Calculated properties

| Crystal | Space group | Case | Method | Result |
|---|---|---|---|---|
| orthorhombic CrMn2Co3 | Cmmm | - | r²SCAN | hull distance 107 meV per atom; cohesive energy Ec 4.05 eV/atom; total density of states (TDOS) at EF 0.54 per eV per atom; bare electronic specific heat coefficient γ 7.68 mJ/(mol K²); mass density 8.14 g/cc |
| BaRhGa3 | Imma | - | r²SCAN | hull distance 30 meV per atom; cohesive energy Ec 3.81 eV/atom; total density of states (TDOS) at EF 0.33 per eV per atom; bare electronic specific heat coefficient γ 3.95 mJ/(mol K²); mass density 6.75 g/cc |
| Y6Pt2Sn | Immm | - | r²SCAN | hull distance 64 meV per atom; cohesive energy Ec 5.23 eV/atom; total density of states (TDOS) at EF 0.70 per eV per atom; bare electronic specific heat coefficient γ 14.85 mJ/(mol K²); mass density 7.12 g/cc; formation enthalpy with spin-orbit coupling -0.856 eV/atom |
| orthorhombic gallium dibromide | Pnna | - | r2SCAN+rVV10 | isochoric heat capacity (50 K) 1.76 k_B per atom; isochoric heat capacity (100 K) 2.39 k_B per atom; isochoric heat capacity (200 K) 2.79 k_B per atom; isochoric heat capacity (298 K) 2.90 k_B per atom; isochoric heat capacity (600 K) 2.97 k_B per atom; isochoric heat capacity (1000 K) 2.99 k_B per atom |
| orthorhombic Bi2SbAs3 | Pmmn | - | r2SCAN+rVV10 | hull distance 61 meV per atom; cohesive energy Ec 2.82 eV/atom; total density of states (TDOS) at EF 0.13 per eV per atom; bare electronic specific heat coefficient γ 1.86 mJ/(mol K²); mass density 8.15 g/cc; formation enthalpy with spin-orbit coupling 0.058 eV/atom |
| trigonal TiAgAl3 | P3m1 | at 20 GPa | PBEsol+DMFT | electronic specific heat coefficient 7.490 mJ/(mol K²) |
| hexagonal GdNi2Ir3 | P6/mmm | - | r²SCAN | hull distance 3 meV per atom; cohesive energy Ec 6.21 eV/atom; total density of states (TDOS) at EF 0.77 per eV per atom; bare electronic specific heat coefficient γ 10.92 mJ/(mol K²); mass density 15.01 g/cc; formation enthalpy with spin-orbit coupling -0.446 eV/atom |
| rhombohedral Y4AgAu2 | R-3m | - | r²SCAN | hull distance 94 meV per atom; cohesive energy Ec 4.32 eV/atom; total density of states (TDOS) at EF 0.84 per eV per atom; bare electronic specific heat coefficient γ 13.79 mJ/(mol K²); mass density 7.91 g/cc; formation enthalpy with spin-orbit coupling -0.607 eV/atom |